Simulation summary

* Ag3Co5 in Pmm2, No. 25: DFT (PBEsol) (remark: another spin order may be lower) total spin moment per formula unit 8.40 μB
* V7Ir6 in R-3m: r2SCAN meta-GGA total spin moment per formula unit 0.00 μB
* MgMn4Ni5 in Cmmm: r²SCAN+rVV10 total spin moment per formula unit 0.62 μB
* C2NbV3 in Imma, No. 74: r2SCAN meta-GGA total spin moment per formula unit 0.00 μB
* ClCuPSc in R3m, No. 160: PBE+D3(BJ) total spin moment per formula unit 0.46 μB
* FeHf in Pm-3m, No. 221: r2SCAN meta-GGA total spin moment per formula unit 0.00 μB
* Ni2Y12Zn5 in Immm, No. 71: r2SCAN meta-GGA total spin moment per formula unit 0.00 μB
* Co4Pd8Ni3Pt in R3m: DFT (PBEsol) (remark: another spin order may be lower) total spin moment per formula unit 12.29 μB
* HgAl2S4 in I-4: r2SCAN meta-GGA total spin moment per formula unit 0.00 μB
* mullite-type Bi2Fe4O9: r²SCAN+U total spin moment per formula unit 0.00 μB
* Sr2Pd4In3 in Cmce: r2SCAN meta-GGA total spin moment per formula unit 0.00 μB
* LiAgBeAl2S5 in P21: r²SCANh total spin moment per formula unit 0.00 μB
* In3N10Zr9 in P-3m1, No. 164: r2SCAN meta-GGA total spin moment per formula unit 0.00 μB
* sodium bismuth sulfide (NaBiS2) in C2/m, No. 12: r²SCAN+rVV10 total spin moment per formula unit 0.00 μB
* AcN3Re in Pm-3m, No. 221: r²SCAN+rVV10 total spin moment per formula unit 0.00 μB
* Au5Te4Tl4 in C2/m, No. 12: DFT (PBEsol) total spin moment per formula unit 0.00 μB